Simulation summary

WMoO6 (space group P4cc) by DFT-PBEsol => volume of the conventional unit cell 215.5 Å³, number of atoms in the cell 16, volume per atom 13.47 Å³
LiSnO3 (space group P4mm) by DFT-PBEsol => volume of the conventional unit cell 66.53 Å³, number of atoms in the cell 5
Cs2BaZn2Se4 (space group C2/m) by BEEF-vdW => volume of the conventional unit cell (18 atoms) 630.3 Å³
CeAuSb2 (space group P4/nmm) by MACE-MPA-0 (machine-learned potential) => volume of the conventional unit cell (8 atoms) 200.1 Å³, volume per atom 25.01 Å³
Sc2GeS4 (space group C2/m) by DFT-PBEsol => volume of the conventional unit cell 291.8 Å³, number of atoms in the cell 14
diamond cubic silicon (space group Fd-3m) by DFT-r2SCAN => volume of the conventional unit cell 161.0 Å³, number of atoms in the cell 8
C6H9AlF3NO (space group P21/c) by vdW-DF-C09 => volume of the conventional unit cell (Z = 4) 774.5 Å³
Ni6AlSi (space group P4/mmm) by DFT-HSE06 (remark: doubtful) => volume of the conventional unit cell 87.29 Å³, number of formula units Z 1